{"formula": "Sr2Pd2Sn3", "sg": "C2/m", "xc": "r²SCAN", "unit cell volume [Å³]": 354.6, "number of atoms in the cell": 14}